Crystal & Space group & Functional & Result \\
\hline
GeVI4 & C2/m & r2SCAN+U+rVV10 shifted to the HSE06 gap & refractive index at 589 nm for light polarized almost perpendicular to the bc plane 2.57; principal index of refraction at λ = 589 nm with vibration direction 7° from c 2.74; refractive index at 589 nm for light polarized along b 2.75 \\
C$_{2}$H$_{6}$BF$_{4}$N$_{5}$ & P$\bar{1}$ & r2SCAN+rVV10 shifted to the HSE06 gap & principal index of refraction at λ = 589 nm with vibration direction 50° from c 1.40; refractive index n at 29° from [010] (λ = 589 nm) 1.63; principal index of refraction at λ = 589 nm with vibration direction 42° from c 1.68 \\
Ag1 Ca2 O6 W1 & P1 & r2SCAN shifted to the HSE06 gap & principal refractive index at 589 nm (35° from a) 1.38; refractive index n at 32° from [010] (λ = 589 nm) 2.12; principal index of refraction at λ = 589 nm with vibration direction 33° from c 2.39 \\
EuAl2Br8 & P2/c & r2SCAN+rVV10 shifted to the HSE06 gap & principal refractive index at 589 nm (3° from a) 1.74; refractive index approximately perpendicular to (001) at a wavelength of 589 nm 1.75; refractive index at 589 nm for light polarized along b 1.76 \\